{"compound": "B-type yttrium(III) oxide", "system": "O interstitial (O_i)", "method": "r²SCAN with HSE06 band edges", "remark": "further charges may be stable", "N_unpaired (q = +1)": 1, "N_unpaired (q = 0)": 0.00, "N_unpaired (q = -2)": 0.00}
{"compound": "CaTiTeO6", "space_group": "P312", "system": "Al dopant on a Ti site (AlTi)", "method": "r²SCAN with HSE06 band edges", "N_unpaired (q = +1)": 2, "N_unpaired (q = 0)": 1, "N_unpaired (q = -1)": 0.00}
{"compound": "InAl2As3", "space_group": "Cc", "system": "Mn on In's site", "method": "r²SCAN+rVV10 with HSE06 band edges", "N_unpaired (q = 0)": 4, "N_unpaired (q = -1)": 5}
{"compound": "M'-yttrium orthotantalate", "system": "vacant Y site (VY)", "method": "r²SCAN with HSE06 band edges", "N_unpaired (q = -1)": 0.00, "N_unpaired (q = -2)": 1, "N_unpaired (q = -3)": 0.00}
{"compound": "YF3", "space_group": "P63/m", "system": "Mg on Y's site", "method": "r²SCAN with HSE06 band edges", "N_unpaired (q = +2)": 1, "N_unpaired (q = +1)": 0.00, "N_unpaired (q = 0)": 1, "N_unpaired (q = -1)": 0.00}
{"compound": "Y2O2(O2)", "space_group": "C2/m", "system": "Y vacancy", "method": "r²SCAN with HSE06 band edges", "remark": "further charges may be stable", "N_unpaired (q = -2)": 1, "N_unpaired (q = -3)": 0.00}
{"compound": "SrTaF7", "space_group": "P21/m", "system": "O dopant on a F site (OF), crystallographic site 4f, (x, y, z) = (0.19, 0.08, 0.64)", "method": "r²SCAN with HSE06 band edges", "N_unpaired (q = +2)": 1, "N_unpaired (q = +1)": 0.00, "N_unpaired (q = 0)": 1, "N_unpaired (q = -1)": 0.00}
{"compound": "GaVO4 (gallium orthovanadate)", "space_group": "Cmcm", "system": "F dopant on an O site (F_O), Wyckoff site 8f, x = 0, y = 0.24, z = 0.03", "method": "r²SCAN with HSE06 band edges", "remark": "further charges may be stable", "N_unpaired (q = +1)": 0.00, "N_unpaired (q = 0)": 1}
{"compound": "KGeO(PO4)", "space_group": "Pna21", "system": "N on O's site, site 4a at 0.11 0.81 0.53", "method": "r²SCAN with HSE06 band edges", "N_unpaired (q = +1)": 0.00, "N_unpaired (q = 0)": 1, "N_unpaired (q = -1)": 0.00}
{"compound": "Li4SrP2", "space_group": "R-3m", "system": "Sr interstitial (Sr_i)", "method": "r²SCAN with HSE06 band edges", "remark": "further charges may be stable", "N_unpaired (q = +2)": 0.00, "N_unpaired (q = +1)": 1}
{"compound": "double perovskite strontium magnesium molybdenum oxide", "space_group": "I4/m", "system": "Nb dopant on a Mo site (NbMo)", "method": "r²SCAN with HSE06 band edges", "N_unpaired (q = +1)": 0.00, "N_unpaired (q = 0)": 1, "N_unpaired (q = -1)": 0.00}
{"compound": "thortveitite-type indium pyrosilicate", "system": "F dopant on an O site (FO), site multiplicity 4, Wyckoff letter i, coordinates 0.39, 0, 0.72", "method": "r²SCAN with HSE06 band edges", "remark": "further charges may be stable", "N_unpaired (q = +1)": 0.00, "N_unpaired (q = 0)": 1}